Simulation summary

SrMnNpO<sub>5</sub> [P-1], Np-237 Moessbauer spectrometry / r2SCAN meta-GGA / average Mössbauer isomer shift (IS) referenced to NpAl<sub>2</sub>: -58 mm/s